Q: What does r²SCAN+rVV10 give for K₃Au (#63) (orbitals: Au K)?
A: The monolayer ionization potential is 2.55 eV, the vacuum potential step across an isolated monolayer is 0.00 eV, the computed bulk-to-monolayer band-gap widening is 0.00 eV, the total magnetic moment per area of an isolated single layer is 3.8 μB per nm² and the exfoliation energy is 24.7 meV/Å².